compound; space group; system; functional; remark; result
Ta-V-W compound Ta₂VW₃; P4/mmm, no. 123; -; rev-vdW-DF2; -; density of electronic states g(E) within roughly 0.2 eV on either side of the Fermi level 0.787 states/eV per atom
hafnium copper germanide HfCuGe; Pnma, no. 62; -; DFT (r2SCAN); -; "shear modulus of elasticity 77.6 GPa; Young modulus 199 GPa; Poisson's ratio ν 0.28; density 11.1 g/cc; bulk modulus 153 GPa; universal anisotropy factor AU 0.29"
silver rhodium tin sulfide AgRhSnS₃; Cmcm, no. 63; -; DFT (r2SCAN); -; ρλ product along the least favorable axis 170 ×10⁻¹⁶ Ω m²
SrRu2Al9; P6/mmm; -; DFT (r2SCAN); -; g(EF) 0.35 per eV per atom
FeAl(BO₃)₂; R3̄, no. 148; -; r2SCAN+U; -; "density of states effective mass for electrons 22 m_0; CB effective density of states at 300 K 2.7e+21 cm⁻³; CB1–CB2 separation within the CBM spin channel 0.00 eV; hole effective mass 4.4 m_0; mh* (DOS) 5.8 m_0; VB effective density of states at 300 K 3.5e+20 cm⁻³"
Rh5Ga2Ge; Pbam; -; DFT (r2SCAN); -; "Bader partial charge averaged over Rh sites -0.39 e; Bader partial charge averaged over Ga sites 0.70 e; Bader partial charge averaged over Ge sites 0.53 e"
Ag2Cd(CO3)2; R-3; -; DFT (r2SCAN); -; "ΔE_hull 37 meV/atom; E_coh per atom 4.67 eV/atom; density 5.56 g/cc"
GeV₂Se₅; P1̄, no. 2; -; r2SCAN+rVV10; -; net magnetization 0.38 μ_B/atom
SrPt2GeSi; P4/nmm; -; DFT (r2SCAN); -; "reflectance at 450 nm 43 %; reflectance at 550 nm 61 %; reflectance at 633 nm 60 %; reflectance at 650 nm 61 %"
Bi12GeO20; I23; Cl on O's site, site 8c at 0.3 0.3 0.3; hybrid DFT (HSE06); further charges may be stable; "ε(0/+) − Ev 3.61 eV; Ec − ε(0/+) 0.01 eV"
aluminum selenide Al₂Se₃; Cc, no. 9; -; DFT (r2SCAN); signs depend on the cell's orientation; "piezoelectric polarisation per unit strain, e11 0.13 C m⁻²; piezoelectric polarisation per unit strain, e12 0.06 C m⁻²; piezoelectric polarisation per unit strain, e13 -0.01 C m⁻²; piezoelectric polarisation per unit strain, e15 0.07 C m⁻²; piezoelectric polarisation per unit strain, e24 0.10 C m⁻²; piezoelectric polarisation per unit strain, e26 0.02 C m⁻²"
ordered Sn₀.₁Ge₀.₃Si₀.₆; Imm2, no. 44; -; DFT (LDA); without LO-TO splitting; highest optical phonon frequency at Γ 484 cm^-1
Tl(NO₃)₂; P1, no. 1; -; DFT (r2SCAN); -; "Pugh's ratio B/G 1.71; longitudinal sound velocity 2.09 km/s; shear wave velocity 1.20 km/s; vm 1.33 km/s; θD 162 K; κph,min 0.42 W/(m K)"
strontium zinc germanide SrZn₂Ge₂; I4/mmm, no. 139; (103) face, terminated by Zn over Ge; DFT (r2SCAN); -; WF 3.85 eV
ZrCoRuAl; F-43m; -; DFT (r2SCAN); -; "fractional change in magnetic moment per fractional change in volume 28.0; bulk modulus 164 GPa"
α-ZnP₂; P4₃2₁2, no. 96; P-site vacancy, site 8b at 0.01 0.02 0.37, in the growth that favours it most; r2SCAN with HSE06 band edges; -; "E_form at the VBM (q = +1) 1.65 eV; E_form at the VBM (q = 0) 2.41 eV; E_form at the VBM (q = -1) 3.78 eV"